{"formula": "LaFe2Si2", "sg": "I4/mmm", "xc": "GGA-PBEsol", "DOS within ~0.2 eV of EF [states/eV per atom]": 0.690}
{"formula": "VW8", "sg": "I4/mmm, No. 139", "case": "+1.8% shear deformation between [100] and [001]", "xc": "BEEF-vdW", "DOS within ~0.2 eV of EF [states/eV per atom]": 0.408, "strain energy Es [meV per atom]": 2.131, "shear stress [GPa]": 2.403}
{"formula": "Ru3Ni2", "sg": "Cmmm, No. 65", "xc": "PBEsol+SOC", "DOS within ~0.2 eV of EF [states/eV per atom]": 1.297}
{"formula": "NiAu2In4", "sg": "R-3m", "case": "on the lattice of PdAu2In4", "xc": "AM05", "DOS within ~0.2 eV of EF [states/eV per atom]": 0.434}
{"formula": "RhAg4", "sg": "I4/m, No. 87", "xc": "r2SCAN+rVV10", "DOS within ~0.2 eV of EF [states/eV per atom]": 0.425}
{"formula": "TiMn2Mg", "sg": "P4/mmm, No. 123", "xc": "TM", "remark": "doubtful", "DOS within ~0.2 eV of EF [states/eV per atom]": 0.884, "average Fermi velocity [10⁵ m/s]": 2.475, "spin polarization near EF [%]": -55.11, "largest local magnetic moment (spin contribution) [Bohr magnetons]": 2.343}
{"formula": "AgCu2AlTe4", "sg": "I-42m", "xc": "GGA-PBEsol", "DOS within ~0.2 eV of EF [states/eV per atom]": 0.612, "modulus of rigidity (Hill average) [GPa]": 8.95, "E_VRH [GPa]": 25.53, "C11 [GPa]": 63.31, "C12 [GPa]": 57.63, "C13 [GPa]": 53.41}
{"formula": "Hf2ZrTiN2", "sg": "Amm2", "case": "(010) surface, 3.7 Å film", "xc": "r²SCAN", "DOS within ~0.2 eV of EF [states/eV per atom]": 0.865}
{"formula": "Hf2Cr3Mn", "sg": "R-3m, No. 166", "case": "+3.6% strain along the [11-20] axis, no transverse cell relaxation", "xc": "AM05", "DOS within ~0.2 eV of EF [states/eV per atom]": 0.722, "strain energy Es [meV per atom]": 16.68, "uniaxial stress (tension positive) [GPa]": 10.43}
{"formula": "Mn5ZnGa2", "sg": "I4/mmm", "xc": "HSE06", "DOS within ~0.2 eV of EF [states/eV per atom]": 0.346, "spin polarization near EF [%]": -28.79, "largest local magnetic moment (spin contribution) [Bohr magnetons]": 3.663}